According to r2SCAN, orthorhombic Mg3V2O8 (Cmce) (+2.4% strain applied along the [001] axis) has a longest distance from Mg to its first shell of neighbours of 2.135 Å.